Calculated properties

* (0 0 1)-oriented As4 Ge1 Zn2 surface (Pnma), terminated by 2 As over 2 Zn: r²SCAN surface energy 0.39 J/m2
* (1 0 0)-oriented Ag2 Ca1 Zn2 surface (I4/mmm), 8.2 Å film: GGA-PBEsol surface energy 0.92 J/m2
* (3 3 1)-oriented ordered Ga₀.₂₅Al₀.₇₅Sb surface (P-43m): r2SCAN+rVV10 (remark: may be polar) surface energy 0.90 J/m2
* (1 1 0)-oriented Ag2 Se2 Sn1 Te1 surface (Cmc2₁), terminated by AgSnTeSe over Ag: r2SCAN+rVV10 surface energy 0.38 J/m2
* YNi2Ga (R-3m), (10-10) surface, 11.8 Å film: GGA-PBEsol surface energy 1.75 J/m2
* (0 4 1)-oriented orthorhombic tantalum nickel selenide surface, terminated by Se (out of 3 Se) over Se, half a plane of Ta, Ni, Se, Ta, 3 Se, 2 Se (out of 3 Se) and Se: r2SCAN+rVV10 surface energy 0.27 J/m2
* (3 3 1)-oriented alpha-strontium surface: vdW-DF3-opt2 surface energy 0.48 J/m2
* (0 0 1)-oriented Cr5 Ga6 Pd1 surface (Immm): r²SCAN surface energy 1.28 J/m2
* (10-10)-oriented Ni3 Pd1 surface (R-3m), 5.9 Å film: GGA-PBEsol surface energy 2.22 J/m2
* (01-12)-oriented N8 Sc5 Zr3 surface (R-3m): r²SCAN surface energy 1.51 J/m2
* (1 1 0)-oriented osmium digermanide surface (C2/m): r²SCAN surface energy 1.41 J/m2
* (10-10)-oriented In1 Ti5 surface (P-62m), 4.4 Å film: r²SCAN surface energy 2.21 J/m2
* (0 1 0)-oriented Fe1 Mo1 Ta4 surface (Cmmm): r²SCAN surface energy 3.05 J/m2
* Mg5ZnGa4 (P4/mmm), (110) surface, 7.0 Å film: r2SCAN+SOC (remark: doubtful: it includes the strain energy of another functional's geometry) surface energy 0.68 J/m2
* (0 1 0)-oriented Pb3 S5 Zn2 surface (C2/m), 6.1 Å film: vdW-DF2 (remark: doubtful: it includes the strain energy of another functional's geometry) surface energy 0.40 J/m2
* MgFe6Ge6 (P6/mmm), (10-10) surface: r²SCAN surface energy 1.29 J/m2
* (1 1 0)-oriented Cu1 In1 Pd1 Ti1 surface (F-43m), 6.7 Å film: GGA-PBEsol surface energy 1.64 J/m2
* (2 1 1)-oriented Ir3 Ti4 W1 surface (Im-3m): GGA-PBEsol surface energy 2.73 J/m2
* Cu2ZnSiTeSe3 (Cm), (001) surface: r2SCAN+rVV10 (remark: may be polar) surface energy 1.03 J/m2
* (5 1 0)-oriented Pb2 S5 surface (C2): r2SCAN+rVV10 surface energy 0.35 J/m2
* (1 1 4)-oriented strontium digermanide surface (I4₁/amd): r²SCAN surface energy 0.61 J/m2
* (0 0 1)-oriented Cl1 Dy1 Mo1 O4 surface (C2/m), terminated by Cl over Dy, 2 O, O and Mo: r²SCAN surface energy 0.48 J/m2
* delta-Ti3Hg (Pm-3m), (111) surface, ending in Ti3Hg over Ti3Hg: r²SCAN surface energy 1.79 J/m2
* (1 1 0)-oriented zinc cyanamide surface (I-42d), 12.4 Å film: GGA-PBEsol surface energy 0.37 J/m2